Simulation summary

SiOSe (space group Cmc21) by r2SCAN+rVV10 -> theoretical density 3.38 g/cm^3, E_hull (compound itself excluded from the hull) 70 meV/atom, atomization energy per atom 5.17 eV atom⁻¹
NbAl4 (space group P4/nmm) by r2SCAN -> theoretical density 4.20 g/cm^3, E_hull (compound itself excluded from the hull) 31 meV/atom, atomization energy per atom 4.51 eV atom⁻¹, DOS(EF) 0.18 per eV per atom
Sr2Mn2RhSb4 (space group P4mm) by r2SCAN -> theoretical density 6.25 g/cm^3, atomization energy per atom 3.58 eV atom⁻¹, DOS(EF) 0.21 per eV per atom
K2V2As2O (space group I4/mmm) by r2SCAN -> theoretical density 4.01 g/cm^3, atomization energy per atom 3.92 eV atom⁻¹, DOS(EF) 0.35 per eV per atom
KSc2F7 (space group Cmmm) by r2SCAN -> theoretical density 3.40 g/cm^3, atomization energy per atom 5.53 eV atom⁻¹
CaH2F2 (space group Pa-3) by r2SCAN -> theoretical density 2.95 g/cm^3, E_hull (compound itself excluded from the hull) 140 meV/atom, atomization energy per atom 4.11 eV atom⁻¹
barium tin telluride BaSn4Te5 (space group R-3m) by r2SCAN+rVV10 -> theoretical density 6.10 g/cm^3, atomization energy per atom 3.47 eV atom⁻¹
RhPS (space group P213) by r2SCAN+rVV10 -> theoretical density 6.11 g/cm^3, E_hull (compound itself excluded from the hull) 16 meV/atom, atomization energy per atom 5.02 eV atom⁻¹ [measured: RhPS (pyrite type): density 6.14 g/cm³ (298 K, X-ray density)]
lithium calcium rhodium hydride LiCa4Rh3H12 (space group Im-3m) by r2SCAN -> theoretical density 4.16 g/cm^3, E_hull (compound itself excluded from the hull) 17 meV/atom, atomization energy per atom 3.34 eV atom⁻¹, DOS(EF) 0.23 per eV per atom
KB4O6Br (space group P3) by r2SCAN -> theoretical density 1.75 g/cm^3, atomization energy per atom 6.04 eV atom⁻¹
lead tin fluoride PbSnF4 (space group P3121) by PBE -> theoretical density 6.19 g/cm^3, E_hull (compound itself excluded from the hull) 34 meV/atom, atomization energy per atom 4.08 eV atom⁻¹ [measured: PbSnF4 (tetragonal, P4/nmm): density 6.57 g/cm³ (X-ray density)]
PmAg5Zn intermetallic (space group P42/mmc) by r2SCAN -> theoretical density 9.32 g/cm^3, DOS(EF) 0.442 per eV per atom